Q: What does r²SCAN+rVV10 give for a film of 3C-Ag(100) on tetragonal Mn2Au(001)?
A: The separation work is 2.37 J m⁻², the shortest nearest-neighbour distance across the interface is 2.60 angstrom and the ΔΦ (Ag relative to Mn2Au) is 0.316 eV.

Q: What does r²SCAN+rVV10 give for a film of cubic CdSe(110) on hexagonal BeO(11-20)?
A: The separation work is 0.21 J m⁻², the shortest nearest-neighbour distance across the interface is 2.77 angstrom and the interface dipole potential is 0.04 eV.